First-principles data

When Ca3W2Si3O12 in Ia-3d is calculated with r2SCAN+U, the net magnetic moment is 0.00 μB/formula unit.
When GaCrVO4 in Imma is calculated with r2SCAN+U, the total magnetic moment is 0.00 μB/formula unit.
When CsHP2O6 in P1 is calculated with r²SCAN, the total magnetic moment is 0.00 μB per formula unit.
We ran r2SCAN+rVV10 on Ti3NbP5 in P21/m and found that its magnetic moment is 0.00 μB per formula unit.
When BiCoGeO5 in P-1 is calculated with r2SCAN+U+rVV10, the magnetic moment is 0.00 μB/formula unit.
We ran PBE+U on MgFe11O16 in Pmm2 (remark: another spin order may be lower) and found that its net moment per formula unit is 4.00 μB.
When Mn2PI in P-6m2 is calculated with PBE (remark: not the ground state), the net moment is 7.68 μB/formula unit.
We ran r2SCAN+rVV10 on KCuF4 in Cmc21 and found that its net moment is 0.00 μB/formula unit.
When ZrCo2P2 in I4/mmm is calculated with PBEsol (remark: other calculations of this phase find no net moment), the total magnetic moment per formula unit is 0.98 μB.
We ran r²SCAN on Co2Pd3Ni in C2/m (remark: another spin order may be lower) and found that its net magnetic moment is 5.91 μB per formula unit.
We ran r²SCAN on Fe3CoGa in R-3m and found that its total magnetic moment per formula unit is 9.22 μB.
We ran HSE06 on antifluorite Sr2Si and found that its magnetic moment is 0.00 μB/formula unit.
When LaAgZnAs2 in P3m1 is calculated with r²SCAN, the net magnetic moment is 0.00 μB per formula unit.
When Y4Zr3Ta4C8 in C2/m is calculated with r²SCAN (remark: the magnetic order is undecided), the net moment per formula unit is 1.46 μB.
When KInO2 in R-3m is calculated with r2SCAN+rVV10, the magnetic moment is 0.00 μB per formula unit.
We ran LDA on Sc3Co2Pd in P4/mmm and found that its net moment per formula unit is 0.29 μB.